DFT results

At the r2SCAN+rVV10 with HSE06 band edges level, Cl incorporated on the O sublattice (Cl<sub>O</sub>) in ZrOTe [No. 129] (defect formation energy minimized over growth conditions) (remark: further charges may be stable) shows a formation energy with Fermi level at valence band top (charge +1) of 1.85 eV and a formation energy with Fermi level at valence band top (charge 0) of 3.10 eV.

At the r2SCAN with HSE06 band edges level, F incorporated on the O sublattice (F<sub>O</sub>) in high-temperature barium metasilicate (lattice site 4a (0.24 0.61 0.83), growth environment most favourable for its incorporation) shows a formation energy with Fermi level at valence band top (charge +1) of -3.00 eV, a formation energy with Fermi level at valence band top (charge 0) of 2.48 eV and a formation energy with Fermi level at valence band top (charge -1) of 6.24 eV.

At the r2SCAN with HSE06 band edges level, the Tl self-interstitial (Tl<sub>i</sub>) in Tl<sub>3</sub>BS<sub>3</sub> [No. 11] (defect formation energy minimized over growth conditions) (remark: From another starting structure this defect rearranged the whole cell, so a lower form exists, its energies are upper limits, and its levels may be wrong) shows a formation energy with Fermi level at valence band top (charge +1) of 0.15 eV and a formation energy with Fermi level at valence band top (charge 0) of 1.65 eV.

At the r2SCAN+rVV10 with HSE06 band edges level, Ge on As's site in Ba3As14 [P21/c] (site 4e at 0.29 0.5 0.19, in the growth that favours it most) (remark: further charges may be stable) shows a formation energy with Fermi level at valence band top (charge +1) of 0.58 eV and a formation energy with Fermi level at valence band top (charge -1) of 1.39 eV.

At the r2SCAN with HSE06 band edges level, C on P's site in Be2Sn2As3P [C2] (in the growth that favours it most) shows a formation energy with Fermi level at valence band top (charge 0) of 2.72 eV and a formation energy with Fermi level at valence band top (charge -1) of 2.74 eV.

At the r2SCAN with HSE06 band edges level, S incorporated on the F sublattice (S<sub>F</sub>) in BiB<sub>2</sub>O<sub>4</sub>F [No. 145] (defect formation energy minimized over growth conditions) shows a formation energy with Fermi level at valence band top (charge +3) of -1.38 eV, a formation energy with Fermi level at valence band top (charge +1) of 1.00 eV, a formation energy with Fermi level at valence band top (charge 0) of 2.67 eV and a formation energy with Fermi level at valence band top (charge -1) of 5.04 eV.

According to r2SCAN+rVV10 with HSE06 band edges, Br incorporated on the I sublattice (Br<sub>I</sub>) in Nb<sub>3</sub>TeI<sub>7</sub> [No. 156] (3d site at (0.83, 0.17, 0.74), in equilibrium with the decomposition phases) has a formation energy with Fermi level at valence band top (charge 0) of 0.02 eV.

According to r2SCAN with HSE06 band edges, Ho on Cs's site in Cs2I4O11 [P21/c] (site 4e at 0.37 0.25 0.43, in equilibrium with the phases into which the crystal would decompose) (remark: further charges may be stable) has a formation energy with Fermi level at valence band top (charge +2) of -0.10 eV, a formation energy with Fermi level at valence band top (charge +1) of 2.65 eV and a formation energy with Fermi level at valence band top (charge 0) of 4.71 eV.